| formula | space group | functional | log moment slope with log volume | hydrostatic bulk modulus [GPa] | experiment |
|---|---|---|---|---|---|
| HfVMn4 | R3m, No. 160 | r2SCAN meta-GGA | 1.57 | 72.1 | - |
| LaCo2GaC | Cmcm, No. 63 | r2SCAN meta-GGA | 7.04 | 90.8 | - |
| Mn (elemental manganese) | P4_132, No. 213 | r2SCAN meta-GGA | 0.81 | 68.4 | Mn (I-43m): bulk modulus 118 GPa (293 K) |
| Mn2Fe4Al2C | P4/mmm, No. 123 | r2SCAN meta-GGA | 1.49 | 91.4 | - |